Calculated properties

When ZrMn12 (C2) is calculated with DFT-r2SCAN, the incompressibility is 67 GPa.
Experimentally, BeAlSiO4(OH) (P21/c) has a bulk modulus of 159 GPa (euclase, single crystal, isothermal, pressure derivative assumed 4, static compression). We ran PET-OMAD, Reuss's bound at 300 K, on a structure that the potential relaxed and DFT didn't on BeAlSiO4(OH) (#14) and found that its incompressibility is 137 GPa.
When BiGaTeO6 (#149) is calculated with DFT-r2SCAN, the incompressibility is 151 GPa.
We ran DFT-PBEsol on FeIr2Mg3 (P4/mmm) (remark: not the ground state) and found that its incompressibility is 122 GPa.
When Ti3VC2Si2 (#156) is calculated with MACE-MPA-0 (machine-learned potential), the incompressibility is 168 GPa.
We ran r²SCAN+rVV10 on Rb2PtCl6 (#225) and found that its incompressibility is 19 GPa.
We ran DFT-r2SCAN on PdAuRe2N4 (#51) and found that its incompressibility is 282 GPa.
When YBiHf2O8 (#3) is calculated with DFT-PBEsol, the incompressibility is 85 GPa.
We ran DFT-r2SCAN on Sc2HfN3 (P-3m1) and found that its incompressibility is 232 GPa.
We ran r²SCAN+U on LiGdMo2O8 (P2/c) and found that its incompressibility is 88 GPa.
We ran r²SCAN+rVV10 on CsBi2CuS4 (#36) and found that its incompressibility is 31 GPa.
We ran DFT-r2SCAN on SrMgZnN2 (#156) and found that its incompressibility is 111 GPa.
When CaHfO3 (#99) is calculated with DFT-r2SCAN, the incompressibility is 142 GPa.
We ran DFT-PBEsol on Ir2CoAl3 (#123) and found that its incompressibility is 228 GPa.
We ran DFT-r2SCAN on Sr2Mg2Zn15 (#166) and found that its incompressibility is 66 GPa.
When C8H9N3O2S2 (#2) is calculated with r²SCAN+D3(BJ), the incompressibility is 14 GPa.